DFT results

C4H7N2O3PZn (space group P212121)
functional: r2SCAN+rVV10
E above hull: 167 meV/atom
cohesive energy (E_coh): 4.56 eV/atom
mass density: 2.14 g cm⁻³

Mg3IrSn3 (space group P63/mmc)
functional: DFT-r2SCAN
plasma frequency ω_p: 3.68 eV
√⟨v_F²⟩: 6.92 ×10⁵ m/s
ρ·λ: 26.8 ×10⁻¹⁶ Ω m²
minimum plasma energy ħω_p: 3.09 eV
largest principal plasma frequency: 4.64 eV
best-axis ρλ: 18.1 ×10⁻¹⁶ Ω m²

Na2CdGeSe4 (space group I-4)
functional: DD-RSH-CAM
calculated bandgap: 3.19 eV

crystalline AgNi/HfO2, with 2 O/nm² at the interface
functional: r2SCAN with HSE06 band edges
remark: a learned potential made the glass; doubtful
p-SBH: 2.984 eV

VS (space group P63/mmc), temperature: 300
functional: DFT-r2SCAN
remark: without scattering by spins
largest eigenvalue of κ_lat (r2SCAN, phonon BTE, T = 300 K): 26.62 W/(m·K)
mean κ_lat at 300 K with no phonon–isotope scattering (r2SCAN phonon BTE): 23.04 W/(m·K)
κ_ph,a (300 K, r2SCAN BTE): 21.10 W/(m·K)
r2SCAN lattice thermal conductivity κ_L in the b direction at 300 K from the phonon Boltzmann equation: 21.10 W/(m·K)
lattice contribution to the c-axis thermal conductivity at 300 K from Boltzmann transport theory at the r2SCAN level: 26.62 W/(m·K)

Ba2YSe3 (space group P-3m1)
functional: r2SCAN+rVV10
bulk modulus: 54 GPa

In6P3AsSb2 (space group P3m1)
functional: DFT-PBEsol
formation energy per atom: -0.11 eV/atom

Mg2Pt3O8 (space group R-3m)
functional: DFT-r2SCAN
Frohlich constant for electrons: 1.20
electron polaron binding energy: 76 meV
electron polaron mass: 1.1 m_e
hole Fröhlich coupling constant: 1.94
polaron binding energy E_p (holes): 125 meV
hole polaron effective mass: 3.4 m_e